DFT results

DFT-r2SCAN run on Mn2AuC [R-3m] finished: hull distance = 153 meV/atom, cohesion energy = 4.48 eV atom⁻¹, Fermi-level density of states = 0.32 per eV per atom, band-structure Sommerfeld coefficient γ_band = 3.04 mJ/(mol K²), D_calc = 10.79 g/cm³, spin-orbit-corrected formation energy per atom = -0.113 eV atom⁻¹
DFT-r2SCAN run on Y2PdPtIn4 [Amm2] finished: hull distance = 9 meV/atom, cohesion energy = 4.28 eV atom⁻¹, Fermi-level density of states = 0.38 per eV per atom, band-structure Sommerfeld coefficient γ_band = 7.20 mJ/(mol K²), D_calc = 8.86 g/cm³, spin-orbit-corrected formation energy per atom = -0.821 eV atom⁻¹
DFT-r2SCAN run on Co2CaSi3 [#63] finished: hull distance = 9 meV/atom, cohesion energy = 4.77 eV atom⁻¹, Fermi-level density of states = 0.31 per eV per atom, band-structure Sommerfeld coefficient γ_band = 4.44 mJ/(mol K²), D_calc = 4.72 g/cm³
DFT-r2SCAN run on Fe6RhIr [P4/mmm] finished: hull distance = 8 meV/atom, cohesion energy = 5.23 eV atom⁻¹, Fermi-level density of states = 0.31 per eV per atom, band-structure Sommerfeld coefficient γ_band = 5.92 mJ/(mol K²), D_calc = 10.31 g/cm³, spin-orbit-corrected formation energy per atom = -0.155 eV atom⁻¹
DFT-r2SCAN run on Pd2Mg5Y [#71] finished: hull distance = 48 meV/atom, cohesion energy = 3.04 eV atom⁻¹, Fermi-level density of states = 0.46 per eV per atom, band-structure Sommerfeld coefficient γ_band = 8.72 mJ/(mol K²), D_calc = 4.17 g/cm³
DFT-r2SCAN run on Ga4PtPdSr2 [#38] finished: hull distance = 37 meV/atom, cohesion energy = 3.83 eV atom⁻¹, Fermi-level density of states = 0.44 per eV per atom, band-structure Sommerfeld coefficient γ_band = 8.24 mJ/(mol K²), D_calc = 7.21 g/cm³, spin-orbit-corrected formation energy per atom = -0.729 eV atom⁻¹
DFT-r2SCAN run on ordered LaPt2Ge0.5Si1.5 [#115] finished: hull distance = 7 meV/atom, cohesion energy = 5.99 eV atom⁻¹, Fermi-level density of states = 0.48 per eV per atom, band-structure Sommerfeld coefficient γ_band = 5.60 mJ/(mol K²), D_calc = 10.87 g/cm³, spin-orbit-corrected formation energy per atom = -1.133 eV atom⁻¹
DFT-r2SCAN run on Pt2Sr2Ba [#127] finished: hull distance = 70 meV/atom, cohesion energy = 4.13 eV atom⁻¹, Fermi-level density of states = 0.19 per eV per atom, band-structure Sommerfeld coefficient γ_band = 2.25 mJ/(mol K²), D_calc = 7.77 g/cm³, spin-orbit-corrected formation energy per atom = -0.681 eV atom⁻¹
DFT-r2SCAN run on Ir3TiLa2Si4 [#115] finished: hull distance = 76 meV/atom, cohesion energy = 6.25 eV atom⁻¹, Fermi-level density of states = 0.68 per eV per atom, band-structure Sommerfeld coefficient γ_band = 16.1 mJ/(mol K²), D_calc = 9.26 g/cm³, spin-orbit-corrected formation energy per atom = -0.987 eV atom⁻¹
DFT-r2SCAN run on GaZr5Si3 [#193] finished: hull distance = 108 meV/atom, cohesion energy = 5.83 eV atom⁻¹, Fermi-level density of states = 0.60 per eV per atom, band-structure Sommerfeld coefficient γ_band = 12.78 mJ/(mol K²), D_calc = 6.08 g/cm³
DFT-r2SCAN run on Cd2BaLi2Ge2 [#166] finished: hull distance = 0.0 meV/atom, cohesion energy = 2.63 eV atom⁻¹, Fermi-level density of states = 0.24 per eV per atom, band-structure Sommerfeld coefficient γ_band = 3.92 mJ/(mol K²), D_calc = 5.40 g/cm³
DFT-r2SCAN run on Ba2Al7Si [P-4m2] finished: hull distance = 46 meV/atom, cohesion energy = 3.64 eV atom⁻¹, Fermi-level density of states = 0.21 per eV per atom, band-structure Sommerfeld coefficient γ_band = 5.0 mJ/(mol K²), D_calc = 3.50 g/cm³